- NiGaSn (R-3m): r²SCAN, quasi-harmonic to first order mean linear thermal expansion at 300 K by r2SCAN 15.3 10⁻⁶/K, mean linear thermal expansion from 300 to 1000 K by r2SCAN 16.0 10⁻⁶/K, mean Grüneisen parameter at 300 K by r2SCAN 2.04, thermal pressure coefficient at 300 K by r2SCAN 4.68 MPa/K
- triclinic Cs₂Li₂GeO₄ (P1̄, No. 2): r²SCAN, quasi-harmonic to first order mean linear thermal expansion at 300 K by r2SCAN 18.3 10⁻⁶/K, mean Grüneisen parameter at 300 K by r2SCAN 0.98, thermal pressure coefficient at 300 K by r2SCAN 1.92 MPa/K